Calculated properties

| crystal | symmetry | method | result |
|---|---|---|---|
| ScV2O6 | Cm, monoclinic | r2SCAN+U | minimum vanadium–oxygen bond distance d_min 1.66 Å; minimum scandium–oxygen bond distance d_min 2.03 Å |
| Sr3Au4Sb4 | Immm | r2SCAN+rVV10 | minimum gold–antimony bond distance d_min 2.65 Å; smallest gold–gold separation d_min 2.68 Å; minimum strontium–gold bond distance d_min 3.49 Å |
| orthorhombic Gd2TiO5 | - | r2SCAN | minimum titanium–oxygen bond distance d_min 1.77 Å; minimum gadolinium–oxygen bond distance d_min 2.31 Å |